First-principles data

compound  symmetry  functional  remark  result
NbCr$_2$Mn$_3$Ru$_6$  C2/m  LDA  another spin order may be lower  total spin moment 13.10 μB per formula unit
PuNTe  P4/nmm  HSE12  another spin order may be lower  net magnetic moment 3.55 μB per formula unit
Be$_3$Al$_2$C$_3$  R$\bar{3}$m  r2SCAN  -  magnetic moment per formula unit 0.00 μB
Cs$_3$Pu$_2$O$_7$  I4/mmm  r2SCAN  -  total magnetic moment per formula unit 0.00 μB
Mn2RhB2  Cmmm  LAK  another spin order may be lower  total spin moment per formula unit 6.89 μB
UB4  P4/mbm  r2SCAN  -  magnetic moment per formula unit 0.00 μB
ScW$_2$Re$_2$B$_5$  Cmcm  r2SCAN  -  net moment per formula unit 0.00 μB
SrOsO$_5$  P2$_1$/c  r²SCAN+rVV10  -  total magnetic moment per formula unit 0.00 μ_B
W$_5$Pd$_4$Se  P4/mmm  r2SCAN  -  net magnetic moment 0.00 μB per formula unit
Gd$_3$Ga$_5$O$_{12}$  Ia$\bar{3}$d  PBEsol+SOC  other calculations of this phase find no net moment  total magnetic moment per formula unit 20.86 μ_B
Zn$_8$Be$_7$AuS$_{16}$  P1  r2SCAN  the magnetic order is undecided  total magnetic moment per formula unit 1.00 μB
TiVO4  Cmmm  optB88-vdW  -  magnetic moment per formula unit 1.00 μB
CaSn$_3$  Pm$\bar{3}$m  r²SCAN+rVV10  -  magnetic moment per formula unit 0.00 μB
K$_3$Tl(TeO$_3$)$_2$  P$\bar{3}$  r²SCAN+rVV10  -  net magnetic moment 0.00 μB/formula unit
Mg$_3$NiSi$_2$O$_8$  Pmc2$_1$  PBEsol  another spin order may be lower  net moment per formula unit 2.00 μB
CuCd2GaTe4  I-42m  r²SCAN+rVV10  -  total spin moment 0.00 μB/formula unit
Hf$_2$InP  P6$_3$/mmc  r²SCAN+rVV10  -  total magnetic moment per formula unit 0.00 μ_B
Fe$_2$PtNi  Pmm2  LDA  another spin order may be lower  net magnetic moment 5.94 μB per formula unit
LiLa$_2$CuO$_4$  P4/mmm  r2SCAN  -  total magnetic moment per formula unit 0.00 μ_B
MnFe$_3$Ni$_{12}$  P4/mmm  HISS  another spin order may be lower  magnetic moment 23.58 μB/formula unit
Cs$_3$CuO$_3$  P2$_1$/c  r²SCAN+U  -  total spin moment per formula unit 0.00 μB
La$_2$CuMnO$_6$  C2/m  r²SCAN+U  -  total spin moment 0.00 μB/formula unit
Zr$_3$MnNi$_2$Ge$_6$  Immm  PBE  -  total magnetic moment per formula unit 0.00 μB
sodium uranium fluoride (Na2UF8)  I4/mmm  r2SCAN  -  net magnetic moment 0.00 μB/formula unit